Computed values

Q: What does r2SCAN+U give for Mn2OF3 (Cmcm)?
A: The principal component of the electric field gradient at the oxygen site is -10.0 ×10²¹ V/m², the asymmetry parameter of the electric field gradient at O is 0.20, the magnitude of the O quadrupole coupling constant is 6.19 MHz and the highest ν_NQR(O) is 1.84 MHz.

Task: estimate the r2SCAN+U result for Na5LiNi2(CO3)2(PO4)2 (Pm).
Answer: principal component of the electric field gradient at the lithium site 0.153 ×10²¹ V/m², asymmetry parameter of the electric field gradient at Li 0.85, magnitude of the Li quadrupole coupling constant 0.148 MHz and highest ν_NQR(Li) 0.082 MHz